Calculated properties

| compound | space group | functional | calculated energy difference ΔE (absorption onset minus band gap) [eV] | direct-transition absorption onset at α = 10 × 10⁴ cm⁻¹ [eV] | direct contribution to the absorption coefficient at 589 nm [per μm] | ideal PCE at 0.5 μm absorber thickness (direct transitions only) [%] |
|---|---|---|---|---|---|---|
| cesium potassium gold antimonide (Cs3KAu2Sb2) | Pm, no. 6 | r2SCAN+rVV10 shifted to the HSE06 gap | 0.12 | 2.16 | 6.8 | 26.4 |
| sodium copper rhodium chloride (Na2CuRhCl6) | R3, no. 146 | r2SCAN shifted to the HSE06 gap | 0.31 | 2.27 | 0.00 | 14.8 |
| Au3AsS3 | R3c, no. 161 | r2SCAN shifted to the HSE06 gap | 0.34 | 2.87 | 0.00 | 8.0 |
| VSbSe3 | Pnma, no. 62 | r2SCAN+rVV10 shifted to the HSE06 gap | 0.21 | 1.45 | 16 | 22.6 |
| C16H15IN2 | P-1 | r2SCAN+rVV10 shifted to the HSE06 gap | 0.04 | 2.52 | 0.00 | 12.7 |
| calcium aluminum tungsten oxide (Ca2AlWO6) | P21/c, no. 14 | r2SCAN+U shifted to the HSE06 gap | 0.26 | 1.92 | 7.8 | 15.4 |
| NbRb2Se2S | C2/m, no. 12 | r2SCAN+rVV10 shifted to the HSE06 gap | 0.27 | 3.36 | 1.9 | 14.5 |
| silver technetium chloride (AgTcCl5) | P-1, no. 2 | r2SCAN+rVV10 shifted to the HSE06 gap | 0.16 | 2.37 | 0.53 | 18.9 |